First-principles data

Formula; Space group; Method; Calculated band gap [eV]
MoTiGe2Si2; C2, monoclinic; PBEsol; 0.00